Y4Hf3O12 in P-1, holes by HSE06 + spin-orbit coupling (remark: The holes are so heavy that they may hop rather than move in bands, which the calculation assumes) -> Seebeck coefficient at 900 K (doping 1e+18 per cm³) 850 μV/K, Seebeck coefficient at 900 K (doping 1e+19 per cm³) 652 μV/K, Seebeck coefficient at 900 K (doping 1e+20 per cm³) 454 μV/K, Seebeck coefficient at 900 K (doping 1e+21 per cm³) 256 μV/K
C$_{4}$H$_{4}$Li$_{2}$O$_{6}$ in C222$_{1}$, no. 20 by r2SCAN and r2SCAN+rVV10 -> highest polar longitudinal frequency 3262 cm-1
TaNi$_{4}$Al$_{5}$ in P4/mmm, no. 123 by r2SCAN -> interband ε2 (3 eV) 12, interband ε2 (5 eV) 9.7
LiSrLaF$_{6}$ in P3, no. 143 by HSE06 -> theoretical least direct gap 9.73 eV, theoretical band gap with spin-orbit coupling 9.66 eV
IrPt(100) surface in P4/nmm, no. 129, 6.8 Å film by SevenNet-0 (machine-learned potential) -> surface energy 2.4 J/m²
Cd5SSeTe3 in R3m by HSE06 -> lattice constant a 4.484 Å, lattice constant c 55.05 Å, density 5.487 g/cm³, mean distance to the nearest neighbour 2.698 Å
Nb$_{2}$TaIrO$_{8}$ in Imm2, no. 44 by PET-OMat-S (machine-learned potential) -> shear modulus (Hill average) 90.24 GPa, Young's modulus (Hill average) 239.4 GPa, Poisson's ratio (Hill average) 0.326, longitudinal speed of sound in a polycrystal 6.639 km/s, transverse speed of sound in a polycrystal 3.370 km/s, elastic Debye temperature 491.7 K
La6RhZn5 in Immm by r2SCAN -> permittivity at 633 nm (ε1) -2.4, permittivity at 633 nm (ε2) 21